Q: What does r2SCAN+rVV10 give for chalcopyrite AgAlTe₂ (110) on top of monoclinic HfS₃ (001)?
A: The work of separation W_sep is 0.20 J m⁻², the minimum interfacial distance is 3.63 Å and the interface dipole is 0.02 eV.

Q: What does r2SCAN+U give for the Ti₂Cr₂Ni₂O₉(101̄4) surface (space group #165)?
A: The surface energy is 1.7 J m⁻².